First-principles data

GGA-PBE gives FrFeCoAs2 in P4/nmm a magnetic moment of 0.00 μB/formula unit.

r2SCAN+rVV10 gives rhombohedral InZnAsS in R3m a net magnetic moment of 0.00 μB per formula unit.

r²SCAN gives Ca2Cu6P5 in I4/mmm a net moment of 0.00 μB/formula unit.

GGA-PBE gives Li2MnV3O8 in P63mc (remark: another spin order may be lower) a magnetic moment of 8.00 μB per formula unit.

r2SCAN+U gives orthorhombic cesium manganese oxide (CsMn2O3) in C222_1 (remark: the magnetic order is undecided) a net moment per formula unit of 0.00 μB.

r2SCAN+rVV10 predicts that trigonal Ga2S3 (digallium trisulfide) in P-3c1 has a total spin moment of 0.00 μB/formula unit.

r2SCAN+rVV10 gives cubic MgS (magnesium monosulfide) in F-43m a total spin moment of 0.00 μB/formula unit.

r²SCAN predicts that tetragonal copper niobium telluride (Cu3NbTe4) in I-42m has a net moment of 0.00 μB/formula unit.